| Compound | Space group | Method | Remark | Result |
|---|---|---|---|---|
| MnInAl2 | I4/mmm | r²SCAN | doubtful | volume of the conventional unit cell (Z = 2) 136.5 Å³ |
| ordered BaAgI0.5Br2.5 | Cm | r²SCAN | - | conventional cell volume 710.2 Å³; number of atoms in the cell 20 |
| Mn2Ru(CN)6 | P-31m | r²SCAN | - | unit-cell volume 211.8 Å³; number of formula units Z 1 |
| MnO2 | Pbcn | r²SCAN | - | cell volume V (12 atoms) 108.4 Å³ |